Computed values

Within DFT-r2SCAN, tetragonal InGaB2N4 in I-42m, tetragonal (+0.8% biaxial strain in the (110) plane) is found to have a strain normal to the (110) plane of -0.409 %.